Calculations on monoclinic Mg4MnO5 (C2/m) (at T = 300 K) with r2SCAN+U yield a frequency below which heat is carried in 100 nm grains (50%) of 174 cm-1 and a frequency below which heat is carried in 100 nm grains (90%) of 401 cm-1.
Calculations on Ga2Te2S (Cc) (at 600 K) with r2SCAN+rVV10 yield a frequency below which heat is carried in 100 nm grains (50%) of 31 cm-1 and a frequency below which heat is carried in 100 nm grains (90%) of 91 cm-1.
With r²SCAN, we obtain for monoclinic Li2AlO(BO3) (P21/c) (at T = 300 K) a frequency below which heat is carried in 100 nm grains (50%) of 89 cm-1 and a frequency below which heat is carried in 100 nm grains (90%) of 226 cm-1.
Calculations on SrLaZnRuO6 (Pc) (at 300 K) with r²SCAN yield a frequency below which heat is carried in 100 nm grains (50%) of 61 cm-1 and a frequency below which heat is carried in 100 nm grains (90%) of 218 cm-1.
Calculations on Ba2Ca(BO3)2 (C2/m) (at 600 K) with r²SCAN yield a frequency below which heat is carried in 100 nm grains (50%) of 63 cm-1 and a frequency below which heat is carried in 100 nm grains (90%) of 278 cm-1.
Calculations on Na4Ga3Ge3O12Cl (P-43n) (at 600 K) with r²SCAN yield a frequency below which heat is carried in 100 nm grains (50%) of 43 cm-1 and a frequency below which heat is carried in 100 nm grains (90%) of 124 cm-1.
With r2SCAN+rVV10, we obtain for monoclinic Ba2Zn2P3 (C2/m) (at T = 300 K) a frequency below which heat is carried in 100 nm grains (50%) of 49 cm-1 and a frequency below which heat is carried in 100 nm grains (90%) of 151 cm-1.
With r²SCAN, we obtain for trigonal SrMg2F6 (P-31m) (at T = 300 K) a frequency below which heat is carried in 100 nm grains (50%) of 79 cm-1 and a frequency below which heat is carried in 100 nm grains (90%) of 238 cm-1.
Calculations on cubic Ba2CrTaO6 (Fm-3m) (at T = 600 K) with r2SCAN+U yield a frequency below which heat is carried in 100 nm grains (50%) of 91 cm-1 and a frequency below which heat is carried in 100 nm grains (90%) of 345 cm-1.
With r2SCAN+U, we obtain for Mn2NbO3(PO4) (Cm) (at 300 K) a frequency below which heat is carried in 100 nm grains (50%) of 71 cm-1 and a frequency below which heat is carried in 100 nm grains (90%) of 251 cm-1.
Calculations on matlockite-type gadolinium oxychloride (at T = 300 K) with r²SCAN yield a frequency below which heat is carried in 100 nm grains (50%) of 101 cm-1 and a frequency below which heat is carried in 100 nm grains (90%) of 415 cm-1.
Calculations on NiO2 (P63mc) (at 600 K) with r2SCAN+U+rVV10 yield a frequency below which heat is carried in 100 nm grains (50%) of 202 cm-1 and a frequency below which heat is carried in 100 nm grains (90%) of 391 cm-1.
With r2SCAN+rVV10, we obtain for tetragonal ZnIn2SnAs4 (I-42m) (at T = 600 K) a frequency below which heat is carried in 100 nm grains (50%) of 47 cm-1 and a frequency below which heat is carried in 100 nm grains (90%) of 113 cm-1.
With r2SCAN+rVV10, we obtain for monoclinic ordered BaTe0.2S0.8 (C2/m) (at T = 300 K) a frequency below which heat is carried in 100 nm grains (50%) of 46 cm-1 and a frequency below which heat is carried in 100 nm grains (90%) of 97 cm-1.
Calculations on orthorhombic ZnBeS2 (Pmn21) (at T = 300 K) with r²SCAN yield a frequency below which heat is carried in 100 nm grains (50%) of 84 cm-1 and a frequency below which heat is carried in 100 nm grains (90%) of 227 cm-1.
Calculations on monoclinic SrCa5Se6 (C2/m) (at T = 600 K) with r2SCAN+rVV10 yield a frequency below which heat is carried in 100 nm grains (50%) of 79 cm-1 and a frequency below which heat is carried in 100 nm grains (90%) of 133 cm-1.
With r²SCAN, we obtain for hexagonal Tb3FeAlS7 (P63) (at T = 300 K) a frequency below which heat is carried in 100 nm grains (50%) of 41 cm-1 and a frequency below which heat is carried in 100 nm grains (90%) of 176 cm-1.
Calculations on orthorhombic CrOCl (chromium(III) oxychloride) (Pmmn) (at T = 300 K) with r2SCAN+U+rVV10 yield a frequency below which heat is carried in 100 nm grains (50%) of 146 cm-1 and a frequency below which heat is carried in 100 nm grains (90%) of 345 cm-1.
With r2SCAN+rVV10, we obtain for monoclinic CrPTeS3 (C2/m) (at T = 600 K) a frequency below which heat is carried in 100 nm grains (50%) of 43 cm-1 and a frequency below which heat is carried in 100 nm grains (90%) of 102 cm-1.
Calculations on cubic BaZr3O4F6 (Fm-3m) (at T = 600 K) with r²SCAN yield a frequency below which heat is carried in 100 nm grains (50%) of 68 cm-1 and a frequency below which heat is carried in 100 nm grains (90%) of 254 cm-1.
Calculations on rhombohedral Rb2K2HgSb2 (R-3m) (at T = 300 K) with r2SCAN+rVV10 yield a frequency below which heat is carried in 100 nm grains (50%) of 24 cm-1 and a frequency below which heat is carried in 100 nm grains (90%) of 59 cm-1.
With r²SCAN, we obtain for triclinic Ba2(C3O3N3)(OCN) (P-1) (at T = 300 K) a frequency below which heat is carried in 100 nm grains (50%) of 42 cm-1.
Calculations on rhombohedral CsTe2O6 (R-3m) (at T = 300 K) with r²SCAN yield a frequency below which heat is carried in 100 nm grains (50%) of 80 cm-1 and a frequency below which heat is carried in 100 nm grains (90%) of 326 cm-1.
Calculations on Cs2K2RuO4 (C2/m) (at 300 K) with r²SCAN yield a frequency below which heat is carried in 100 nm grains (50%) of 41 cm-1 and a frequency below which heat is carried in 100 nm grains (90%) of 223 cm-1.
With r2SCAN+rVV10, we obtain for trigonal YAgTe2 (P3m1) (at T = 300 K) a frequency below which heat is carried in 100 nm grains (50%) of 29 cm-1 and a frequency below which heat is carried in 100 nm grains (90%) of 123 cm-1.
With r2SCAN+U, we obtain for InCr2F6 (C2) (at 300 K) a frequency below which heat is carried in 100 nm grains (50%) of 42 cm-1 and a frequency below which heat is carried in 100 nm grains (90%) of 262 cm-1.
With r²SCAN, we obtain for ZnBeGe2N4 (I-4) (at 300 K) a frequency below which heat is carried in 100 nm grains (50%) of 127 cm-1 and a frequency below which heat is carried in 100 nm grains (90%) of 220 cm-1.
Calculations on monoclinic Cs3InO3 (P21/c) (at T = 300 K) with r2SCAN+rVV10 yield a frequency below which heat is carried in 100 nm grains (50%) of 27 cm-1 and a frequency below which heat is carried in 100 nm grains (90%) of 162 cm-1.
With r2SCAN+U, we obtain for rhombohedral Ni2ScTaO6 (R3) (at T = 600 K) a frequency below which heat is carried in 100 nm grains (50%) of 76 cm-1 and a frequency below which heat is carried in 100 nm grains (90%) of 199 cm-1.
With r²SCAN, we obtain for half-Heusler LuPtSb (at T = 600 K) a frequency below which heat is carried in 100 nm grains (50%) of 65 cm-1 and a frequency below which heat is carried in 100 nm grains (90%) of 128 cm-1.
Calculations on orthorhombic La2SiO4Te (Pbcm) (at T = 600 K) with r²SCAN yield a frequency below which heat is carried in 100 nm grains (50%) of 63 cm-1 and a frequency below which heat is carried in 100 nm grains (90%) of 282 cm-1.
With r²SCAN, we obtain for A-type yttrium oxide (at T = 300 K) a frequency below which heat is carried in 100 nm grains (50%) of 111 cm-1 and a frequency below which heat is carried in 100 nm grains (90%) of 366 cm-1.